When MgZnO2 [P4/mmm] is calculated with DFT-PBE, the conventional cell volume is 39.65 Å³ and the number of formula units Z is 1.

We ran PET-MAD-S 1.6 (machine-learned potential) on CdTaVO6 [P-1] and found that its conventional cell volume (Z = 2) is 225.7 Å³.

When NiMoTi2 [P4/mmm] is calculated with DFT-PBEsol, the conventional cell volume (Z = 1) is 56.97 Å³.

We ran vdW-DF2 on Hg4SeTe3 [P3m1] and found that its conventional cell volume is 314.8 Å³ and its number of formula units Z is 1.

We ran r2SCAN+U on Ti7MnSi8O28 [P1] and found that its conventional cell volume is 487.5 Å³ and its number of formula units Z is 1.

When GaInS2 [P3m1] is calculated with PBE+D3(BJ), the conventional cell volume (8 atoms) is 189.5 Å³.

We ran hybrid DFT (HSE06) on Nb5C4N [R-3m] and found that its conventional cell volume (hexagonal axes, Z = 3) is 328.5 Å³.

When Mn2TiP2 [I4/mmm] is calculated with DFT (r2SCAN), the conventional cell volume is 124.4 Å³ and the number of atoms in the cell is 10.